Calculated properties

Fe10O11F9 (Pm) by r2SCAN+U → effective mass of holes in the [101] direction 1.1 m₀, m_h* (∥ b) 14 m₀, effective mass of holes in the [10−1] direction 16 m₀
NaCdInCl6 (P-31c) by r2SCAN+rVV10 → hole effective mass m_h* in the (001) plane 8.7 m₀, hole effective mass along c 6.4 m₀
LiAg2PdCl6 (P1) by DFT (r2SCAN) → effective hole mass 16° away from the [01−1] direction 4.3 m₀, effective hole mass 9° away from the [10−1] direction 8.4 m₀, effective hole mass 2° away from the [111] direction 14 m₀
BaMgH4 (Cmcm) by DFT (r2SCAN) → hole effective mass along c 0.53 m₀, m_h* (∥ b) 0.58 m₀, effective hole mass parallel to a 0.76 m₀
KLa2TaO6 (C2/m) by DFT (r2SCAN) → m_h* (∥ b) 3.1 m₀, m* of holes at 3° from the a-axis 5.5 m₀, effective mass of holes at 3° to the ab-plane normal 27 m₀
PaBrCl4 (Pnnm) by r2SCAN+rVV10 → hole effective mass along c 3.4 m₀, effective hole mass parallel to a 5.9 m₀, m_h* (∥ b) 8.4 m₀
Tl4Mg3Cl10 (I4/mmm) by r2SCAN+rVV10 → hole effective mass m_h* in the (001) plane 1.6 m₀, hole effective mass along c 9.1 m₀
monoclinic LiV2(PO4)3 by r2SCAN+U → m_h* (∥ b) 24 m₀, effective hole mass 13° away from the [10−1] direction 27 m₀
C4H4N2O2 (Pbca) by r2SCAN+rVV10 → effective hole mass parallel to a 2.5 m₀, hole effective mass along c 3.0 m₀, m_h* (∥ b) 31 m₀
vanadium(II) sulfide (VS) (Cmcm) by DFT (r2SCAN) → m_h* (∥ b) 2.2 m₀, effective hole mass parallel to a 4.8 m₀, hole effective mass along c 5.9 m₀
lanthanum fluoroselenide (LaSeF) (P63/mmc) by r2SCAN+rVV10 → hole effective mass m_h* in the (001) plane 0.97 m₀, hole effective mass along c 3.6 m₀
Na2HfGeTe4 (P2/m) by r2SCAN+rVV10 → effective hole mass parallel to a 0.14 m₀, m_h* (∥ b) 0.57 m₀, hole effective mass perpendicular to the ab plane 1.2 m₀
NaCaTaS4 (P21/m) by r2SCAN+rVV10 → m_h* (∥ b) 0.62 m₀, effective hole mass 16° away from the [10−1] direction 2.0 m₀, effective hole mass 7° away from the [101] direction 2.6 m₀
KHSO5·H2O (C2/c) by r2SCAN+rVV10 → hole effective mass along c 19 m₀, effective hole mass parallel to a 27 m₀, m_h* (∥ b) 33 m₀
CsScVI6 (P312) by r2SCAN+U+rVV10 → hole effective mass m_h* in the (001) plane 23 m₀, hole effective mass along c 22 m₀
C8H6Br4 (P-1) by r2SCAN+rVV10 → m* of holes at 5° from the a-axis 3.0 m₀, m_h* (13° from b*) 17 m₀, hole eff. mass (16° from c) 29 m₀
Ra2P2S6 (P21/c) by r2SCAN+rVV10 → hole effective mass at 24° from the normal to the bc plane 1.1 m₀, m_h* (∥ b) 2.7 m₀, effective hole mass 5° away from the [10−1] direction 6.8 m₀
C22H34Al2N2 (P-1) by r2SCAN+rVV10 → effective hole mass 14° away from the [1−10] direction 11 m₀, effective hole mass 24° away from the [110] direction 18 m₀, effective mass of holes at 8° to the ab-plane normal 31 m₀
TlHgCl3 (Pnma) by r2SCAN+rVV10 → m_h* (∥ b) 0.99 m₀, effective hole mass parallel to a 2.5 m₀, hole effective mass along c 5.4 m₀
Ba2Y(CO3)2F3 (Pbcn) by DFT (r2SCAN) → effective hole mass parallel to a 13 m₀, hole effective mass along c 21 m₀
RuVCl6 (P31m) by r2SCAN+U+rVV10 → hole effective mass m_h* in the (001) plane 3.7 m₀, hole effective mass along c 2.4 m₀
Rb2WF7 (C2/c) by r2SCAN+U → m_h* (∥ b) 29 m₀, hole eff. mass (7° from c) 45 m₀
Rb2SrMgBr6 (P21/c) by r2SCAN+rVV10 → effective mass of holes at 9° to the ab-plane normal 5.0 m₀, m* of holes at 9° from the a-axis 6.7 m₀, m_h* (∥ b) 8.4 m₀
Li4CuCo5O12 (C2/m) by r2SCAN+U → m_h* (∥ b) 7.5 m₀, m* of holes at 11° from the a-axis 33 m₀